In1 Sn3 [P6̄m2, No. 187] / r²SCAN / average Bader charge of In: 0.07 e / average Bader charge of Sn: -0.02 e
Ba1 Ge2 Ru2 [Fddd, No. 70] / r²SCAN / EFG Vzz (Ba): 11.4 ×10²¹ V/m² / EFG asymmetry parameter η at the Ba site: 0.66 / size of the Ba NMR quadrupolar coupling CQ: 65.0 MHz / highest pure quadrupole resonance frequency of barium: 34.8 MHz / EFG Vzz (Ru): 5.35 ×10²¹ V/m² / EFG asymmetry parameter η at the Ru site: 0.63
Hf3 S7 Se1 Zr1 [P3m1, No. 156] / TASK / mh* (harmonic average over directions): 0.370 m_e
Zr2CoH5 [P4/ncc] / r²SCAN / magnetisation μ0M: 0.22 T / Fermi-level spin polarization: -10 %
Ba3 Br1 In1 Se4 [I4/mcm, No. 140], nitrogen replacing selenium (N_Se) / r²SCAN+rVV10 with HSE06 band edges / zero-phonon line energy E_ZPL for capture of an electron by the defect with charge 0: 1.92 eV / Franck–Condon shift for electron capture at charge 0: 0.71 eV / mean phonon energy of the q → q − 1 electron-capture transition with q = 0: 19 meV / lower bound on the Huang–Rhys factor S for electron capture in charge state 0: 37.3 / classical electron capture barrier for charge state 0: 0.52 eV / emission peak energy for radiative electron capture in charge state 0: 1.21 eV
Ni5Cu6 [C2/m] / r²SCAN / theoretical bandgap energy: 0.00 eV
Ni5 S1 Sn1 [P4/mmm, No. 123] / r²SCAN (remark: metallic, and in good metals electrons carry most of the heat) / bulk modulus divided by modulus of rigidity: 2.99 / longitudinal wave velocity: 5.50 km/s / shear wave velocity: 2.65 km/s / Debye-averaged speed of sound: 2.98 km/s / T_Debye: 385 K / minimal lattice thermal conductivity (k_min): 1.1 W/mK
P63/mmc Ti2AlC(0001) on I-42m Cu2CdSiTe4(103) / r²SCAN+rVV10 / shortest interfacial contact distance: 2.47 Å / interface dipole (ID): 0.14 eV
F6 In1 Sb1 [C2/m, No. 12] / GGA-PBEsol (remark: without LO-TO splitting) / top zone-centre optical mode: 537 cm-1
Gd1 Na1 O4 Ti1 [P4/nmm, No. 129], 155Gd Mössbauer spectrum / r²SCAN / gadolinium isomer shift δIS (rel. to source in SmPd₃ matrix): 0.60 mm/s / Gd quadrupole coupling constant: -9.57 mm/s / EFG Vzz (Gd): -21.7 ×10²¹ V/m² / EFG asymmetry parameter η at the Gd site: 0.00
In3 Rh2 Ti1 Zr2 [Amm2, No. 38] / r²SCAN / R(450 nm): 53 % / R(550 nm): 55 % / R(633 nm): 58 % / R(650 nm): 59 %
SrAgScTe3 [P21/m] / HSE / theoretical Eg^dir: 1.08 eV / theoretical energy gap including spin-orbit interaction: 0.80 eV / theoretical smallest direct gap including spin–orbit coupling (SOC): 0.89 eV
B2AsP [P-4m2], temperature: 300 / r²SCAN+rVV10 / c-axis lattice thermal conductivity at room temperature from the Boltzmann transport equation with r2SCAN: 352.99 W/mK / relative increase in κph at room temperature with all elements monoisotopic (r²SCAN including dispersion forces): 7.2 %
Bi1 O4 Pb2 Tl1 [Pmn2₁, No. 31] / r²SCAN+rVV10 / heat of formation: -1.18 eV/atom
BaCuAmS3 [Cmcm] / r²SCAN / g(EF): 0.44 per eV per atom
Co2 Sc1 Zr2 [P4/mbm, No. 127] / r²SCAN / Re(ε) at 633 nm: -1.1 / ε″(633 nm): 23
C5 Cu1 Fe1 N6 O1 [I4mm, No. 107] / r²SCAN / EFG Vzz (O): 5.47 ×10²¹ V/m² / EFG asymmetry parameter η at the O site: 0.00 / size of the O NMR quadrupolar coupling CQ: 3.38 MHz / highest pure quadrupole resonance frequency of oxygen: 1.02 MHz
1T-manganese diselenide [P3̄m1, No. 164] / r²SCAN+rVV10 (remark: metallic, and in good metals electrons carry most of the heat) / bulk modulus divided by modulus of rigidity: 1.88 / longitudinal wave velocity: 3.44 km/s / shear wave velocity: 1.92 km/s / Debye-averaged speed of sound: 2.14 km/s / T_Debye: 231 K / minimal lattice thermal conductivity (k_min): 0.54 W/mK
BaCdSeSO8 [P1] / r²SCAN / energy of mixing ΔE_mix (reference states: BaCdS₂O₈ and BaCdSe₂O₈, both in space group R3̄): 3.056 meV per atom
Cl6 Cs1 La1 Tl2 [R3, No. 146] / HSE / theoretical bandgap energy: 5.13 eV
In1 La4 N1 Sn1 [Cmcm, No. 63] / r²SCAN / CIE 1976 lightness: 71 / a* value: 1 / b* (CIELAB color): 3 / C* value in CIELAB color space: 3
Cr1 Ir2 Pd1 [R3̄m, No. 166] / r²SCAN / Cr spin moment magnitude (with SOC): 2.34 μ_B
Mo1 Nb5 Sn2 [P4̄m2, No. 115], neutral carbon interstitial (Cᵢ), 32-atom supercell / r²SCAN / N(E) within ~0.4 eV of EF: 0.773 states/eV per atom
Fe1 Ir1 Pt1 V1 [Pmmm, No. 47] / r²SCAN-L (remark: doubtful) / average volume per atom: 13.8 Å^3/atom
F6 Ni1 Tl1 [R3̄, No. 148] / AM05 / N(E) within ~0.2 eV of EF: 0.401 states/eV per atom / near-EF spin polarization: 99.81 % / maximum local spin moment: 0.737 μ_B
Ba2LaSbO6 [C2/m] / r²SCAN / EFG Vzz (Ba): -4.20 ×10²¹ V/m² / EFG asymmetry parameter η at the Ba site: 0.69 / size of the Ba NMR quadrupolar coupling CQ: 23.9 MHz / highest pure quadrupole resonance frequency of barium: 12.9 MHz / EFG Vzz (La): -2.73 ×10²¹ V/m² / EFG asymmetry parameter η at the La site: 0.75
B6 Nb5(131) surface [Cmmm, No. 65] / r²SCAN / surface formation energy: 2.89 J m-2
F8 Ge2 Ti1 [C2/m, No. 12] / HSE / ion-clamped dielectric constant: 2.85 / optical refractive index: 1.69 / birefringence δ: 0.124 / sub-bandgap reflectance: 0.066 / electronic contribution to the polarizability: 14.3 Å³ per formula unit
C₅H₈Te₃ [C2/c, No. 15], at p = 6 GPa / HSE06+D3 / maximum distance from Te to its first-shell neighbors: 2.142 Å / volumetric strain: -28.34 %
V3MnGa2C2 [P3m1] / SevenNet-l3i5 (machine-learned potential) / G_Hill: 49.26 GPa / E_VRH: 134.0 GPa / single-crystal elastic constant C11: 225.9 GPa / single-crystal elastic constant C12: 125.1 GPa / single-crystal elastic constant C13: 135.1 GPa / single-crystal elastic constant C33: 198.0 GPa
Al1 Cu1 Hf2 [Amm2, No. 38] / r²SCAN / abs. cross section per particle volume (small sphere in water, 400–700 nm): 20 μm²/μm³ / abs. cross section per particle volume (small sphere in water, 700–1350 nm): 6.5 μm²/μm³
Ga3 In1 Li4 Te8 [P4̄, No. 81] / r²SCAN+rVV10 / heat of formation: -0.72 eV/atom